Simulation summary

compound, space group, functional, result
AgC12As4N12F31, P1, HSE06+D3, volume of the unit cell 879.0 Å³; number of atoms in the cell 60
LiMgTi2TaC2O3, R3m, r²SCAN, volume of the unit cell (hexagonal axes) 299.7 Å³; number of atoms in the cell 30
Sr3ZrHf2O9, P4/mmm, PBEsol, volume of the unit cell 208.9 Å³; number of formula units Z 1; volume per atom 13.92 Å³
Sr3Al3Ge2TaO14, P321, r²SCAN, volume of the unit cell (Z = 1) 302.6 Å³
AgCuSi, F-43m, SevenNet-l3i5 (machine-learned potential), volume of the unit cell 199.9 Å³; number of atoms in the cell 12
CaSbO3, R-3, LDA, volume of the unit cell (hexagonal axes) 399.5 Å³; number of formula units Z 6
Ba2SH2, P-3m1, r²SCAN, volume of the unit cell 129.7 Å³; number of formula units Z 1
CaZn4, I4/mmm, r²SCAN, volume of the unit cell 176.9 Å³; number of atoms in the cell 10